First-principles data

Rh₄InSn₆ (#121) | r²SCAN | ΔHf -0.4 eV per atom
CaMnGe (#129) | r²SCAN | ΔHf -0.6 eV per atom
Co2AuSi4 (R-3m) | r²SCAN | ΔHf -0.3 eV per atom
LaCePt₈ (#123), (1+1) SL | HSE06 | ΔHf -0.6 eV per atom
Cs2La2Ti3O10 (C2/c) | r²SCAN+U+rVV10 | ΔHf -3.3 eV per atom
Ca₂NiPd₃Ga₄ (#115) | r²SCAN | ΔHf -0.7 eV per atom
Yb3Cu4Si4 (Immm) | r²SCAN | ΔHf -0.5 eV per atom
BaLa₂Se₄ (#122) | r²SCAN | ΔHf -2.4 eV per atom